Nb2Mo (space group I4/mmm)
functional: DFT (r2SCAN)
density: 9.10 g cm⁻³
decomposition energy ΔE_d (compound minus competing phases): -2 meV per atom
cohesive energy per atom: 6.24 eV per atom
DOS(E_F): 0.85 per eV per atom